At the r²SCAN+rVV10 level, Os(0001) on Zr-ended CaZrO3(010) (orthorhombic perovskite structure) (remark: this method failed a lab check: a work of adhesion's change between two substrates) shows an ideal work of separation of 1.78 J/m², a min(W_sep, 2γ_metal) of 1.78 J/m² and a Young's contact angle of 121 degrees.
At the r2SCAN level, magnesium tungstate (MgWO4) (Pbcn, No. 60) (at 600 K) shows a median MFP of heat-carrying phonons of 10 nm, a median phonon group velocity (heat-carrying modes) of 2.9 km s⁻¹ and a median heat-carrier lifetime of 3.2 ps.